* Ba3Ta2O8 [R-3m]: DFT (r2SCAN) mean electronic permittivity 3.46
* SrV2F12 [P-4m2]: r2SCAN+rVV10 and r2SCAN mean electronic permittivity 2.32
* Cu2F8Sr [I422]: DFT (r2SCAN) mean electronic permittivity 2.46
* hafnium(IV) sulfide (HfS2) [R-3m]: DFT (r2SCAN) mean electronic permittivity 7.20, mean static permittivity 24.0, mean polar phonon 36 meV, mean phonon 27 meV [experiment: HfS2 (CdI2 type, P-3m1): electronic permittivity = 6.2 (in the basal plane, 298 K, infrared reflectance), static permittivity = 23.1 (in the basal plane, 298 K, from oscillator fit to reflectance, infrared reflectance)]